{"compound": "Sr2NiTeO6", "space_group": "I4/m", "method": "r²SCAN+U", "total magnetic moment [μB/formula unit]": 0.00}
{"compound": "RuCo", "space_group": "Pm-3m", "method": "DFT-PBEsol", "remark": "another spin order may be lower", "magnetic moment [μB/formula unit]": 1.53}
{"compound": "K3Lu(O2)3", "space_group": "Cm", "method": "hybrid DFT (HSE06)", "net moment per formula unit [μB]": 0.00}
{"compound": "PuSe2", "space_group": "P4/nmm", "method": "HISS", "magnetic moment [μB per formula unit]": 4.94}
{"compound": "NbTeSe", "space_group": "P3m1", "method": "r²SCAN+rVV10", "total spin moment [μB per formula unit]": 0.00}
{"compound": "LiFe6Ge6", "space_group": "P6/mmm", "method": "DFT-PBE", "net magnetic moment [μB/formula unit]": 0.00}
{"compound": "Ac2MnPdO6", "space_group": "Fm-3m", "method": "hybrid DFT (HSE06)", "net moment per formula unit [μB]": 0.5}
{"compound": "Cs2RbAu3", "space_group": "Immm", "method": "DFT (r2SCAN)", "total magnetic moment [μB per formula unit]": 0.00}
{"compound": "ZrCrTa2C4", "space_group": "C2/m", "method": "DFT (r2SCAN)", "remark": "another spin order may be lower", "total spin moment [μB/formula unit]": 2.40}
{"compound": "TlInCl2", "space_group": "Pmmn", "method": "r²SCAN+rVV10", "total magnetic moment [μB per formula unit]": 0.00}
{"compound": "TiFe2Al5", "space_group": "I4/mmm", "method": "HSE12s", "magnetic moment [μB per formula unit]": 5.17}
{"compound": "TlLuW2O8", "space_group": "P-3m1", "method": "r²SCAN+rVV10", "net magnetic moment [μB per formula unit]": 0.00}